Simulation summary

Within r2SCAN+rVV10, Cs2ReI6 (Fm-3m) is found to have an abs(m_spin) on Re (SOC) of 2.06 μ_B.
Within r2SCAN+U, Cs₂KNpCl₆ (R3̄m, no. 166) is found to have an abs(m_spin) on Np (SOC) of 3.56 μ_B and a spin contribution to the total magnetic moment with SOC of 3.88 μB per formula unit.